First-principles data

When Ar(100) (Fm3̄m) on LiCl(100) (Fm3̄m) is calculated with r²SCAN+rVV10 with HSE06 band edges, the hole barrier from Ar into LiCl is -3.09 eV and the electron barrier from LiCl into Ar is -0.570 eV.
We ran r²SCAN+rVV10 with HSE06 band edges on R-3c LaAlO3(10-14) on Fm-3m SrO(100), fit 2 and found that its hole barrier from LaAlO₃ into SrO is -0.782 eV and its electron barrier from SrO into LaAlO₃ is -0.313 eV.
When WS₂(0001) (P6₃/mmc) on InGaP₂(112) (P4̄m2) [zincblende (110)] is calculated with r²SCAN+rVV10 with HSE06 band edges, the hole barrier from WS₂ into InGaP₂ is -0.03 eV and the electron barrier from InGaP₂ into WS₂ is -0.31 eV.
When CaSe(100) (Fm3̄m) on AgSbF₆(100) (Ia3̄) is calculated with r²SCAN+rVV10 with HSE06 band edges, the hole barrier from CaSe into AgSbF₆ is 2.97 eV and the electron barrier from AgSbF₆ into CaSe is 2.48 eV.
When SrGd₂O₄(101) (Pnma) on GeS₂(001) (P2₁/c) is calculated with r²SCAN+rVV10 with HSE06 band edges (remark: 4f levels left out), the hole barrier from SrGd₂O₄ into GeS₂ is 0.08 eV and the electron barrier from GeS₂ into SrGd₂O₄ is 1.71 eV.
We ran r²SCAN+rVV10 with HSE06 band edges on La₂O₃(110) (Ia3̄) on BaMg₂Bi₂(101̄1) (P3̄m1) and found that its hole barrier from La₂O₃ into BaMg₂Bi₂ is -3.81 eV and its electron barrier from BaMg₂Bi₂ into La₂O₃ is 0.53 eV.
When TiPtGe(100) (F4̄3m) on Mg₂NF(001) (I4₁/amd) is calculated with r²SCAN+rVV10 with HSE06 band edges, the hole barrier from TiPtGe into Mg₂NF is 2.41 eV and the electron barrier from Mg₂NF into TiPtGe is 0.241 eV.
We ran r²SCAN+rVV10 with HSE06 band edges on R-3c Ga2O3(0001) on R-3c CaCO3(0001) and found that its hole barrier from Ga₂O₃ into CaCO₃ is -0.136 eV and its electron barrier from CaCO₃ into Ga₂O₃ is -2.63 eV.
When CrN(100) (Fm3̄m) on ZnSe(110) (F4̄3m) is calculated with r²SCAN+rVV10 with HSE06 band edges, the hole barrier from CrN into ZnSe is 0.61 eV and the electron barrier from ZnSe into CrN is -0.12 eV.
We ran r²SCAN+rVV10 with HSE06 band edges on P63/mmc WSe2(0001) on P-3m1 Ge2Sb2Te5(0001) and found that its hole barrier from WSe₂ into Ge₂Sb₂Te₅ is -0.301 eV and its electron barrier from Ge₂Sb₂Te₅ into WSe₂ is 0.782 eV.
We ran r²SCAN+rVV10 with HSE06 band edges on KLuS₂(0001) (R3̄m) on CaIr₂P₂(0001) (P3₂21) and found that its hole barrier from KLuS₂ into CaIr₂P₂ is -0.10 eV and its electron barrier from CaIr₂P₂ into KLuS₂ is 2.51 eV.
We ran r²SCAN+rVV10 with HSE06 band edges on F-43m CdS(110) on P63/mmc BN(0001) and found that its hole barrier from CdS into BN is 0.24 eV and its electron barrier from BN into CdS is -3.17 eV.
We ran r²SCAN+rVV10 with HSE06 band edges on ZrO₂(100) (P4₂/nmc) on PbS(110) (Fm3̄m), fit 2 and found that its hole barrier from ZrO₂ into PbS is -2.73 eV and its electron barrier from PbS into ZrO₂ is 2.52 eV.
When GeO₂(110) (P4₂/mnm) on BaZnO₂(011̄2) (P3₁21) is calculated with r²SCAN+rVV10 with HSE06 band edges, the hole barrier from GeO₂ into BaZnO₂ is -0.962 eV and the electron barrier from BaZnO₂ into GeO₂ is -1.19 eV.
When ZnAl₂S₄(110) (Fd3̄m) on HfGeTe₄(010) (Cmc2₁) is calculated with r²SCAN+rVV10 with HSE06 band edges, the hole barrier from ZnAl₂S₄ into HfGeTe₄ is -2.52 eV and the electron barrier from HfGeTe₄ into ZnAl₂S₄ is 0.24 eV.
We ran r²SCAN+rVV10 with HSE06 band edges on CaCl₂(110) (Pnnm) on AlInP₂(100) (P4̄m2) [zincblende (110)] and found that its hole barrier from CaCl₂ into AlInP₂ is -2.97 eV and its electron barrier from AlInP₂ into CaCl₂ is 1.88 eV.